{"formula": "ScHf2NbN4", "sg": "P2/m", "xc": "r²SCAN", "enthalpy of formation [eV per atom]": -1.82}
{"formula": "mercury beryllium sulfide HgBeS2", "sg": "Cm", "xc": "r²SCAN", "stiffness coefficient c11 [GPa]": 132, "stiffness coefficient c12 [GPa]": 34.8, "stiffness coefficient c13 [GPa]": 53.5, "stiffness coefficient c22 [GPa]": 113, "stiffness coefficient c23 [GPa]": 57.9, "stiffness coefficient c33 [GPa]": 137}
{"formula": "calcium molybdenum oxide Ca3Mo2O7", "sg": "Cc", "case": "double counting: fixed, bands: r2scan, kelvin: 600", "xc": "r2SCAN+DMFT at 600 K with a fixed double counting", "share of the density of states projected onto magnetic ions at the poorer gap edge in dynamical mean-field theory (0 if there is no gap or a wide band sets it) [%]": 0.00}
{"formula": "gallium boride Ga6B", "sg": "Pma2", "xc": "r²SCAN", "mass density [g/cm^3]": 5.83, "decomposition energy ΔEd (compound minus competing phases) [meV per atom]": 95, "crystal binding energy relative to isolated atoms [eV per atom]": 3.22, "D(EF) [per eV per atom]": 0.17}